First-principles data

Zr2V2FeCo in P21/m was studied in DFT (r2SCAN) (remark: 37% if the elements aren't told apart), where its Wulff area fraction of the main facet family equals 13 %.